DFT results

| formula | symmetry | case | method | calculated energy gap [eV] | measured |
|---|---|---|---|---|---|
| cementite (iron carbide) | Pnma | - | r2SCAN | 0.00 | band gap = 0 eV (a metal, no gap) |
| TiPt$_3$In$_2$ | P4/mmm | - | HSE06 | 0.00 | - |
| Cd$_3$In$_2$GaP$_3$Se$_3$ | Cm | - | r2SCAN | 1.01 | - |
| Y$_2$AcS$_4$ | Cmcm | - | r2SCAN | 0.00 | - |
| PaRuZn2 | P21/m | - | r2SCAN | 0.00 | - |
| Zr$_3$Te$_5$Se | R3 | - | HSE06+D3(BJ) | 0.00 | - |
| Ca$_2$Co$_2$CSi | C2/m | - | HSE06 | 0.00 | - |
| Y$_2$C$_3$N$_6$ | C2/m | under biaxial strain of +2.4% in the (001) plane | SCAN | 2.86 | - |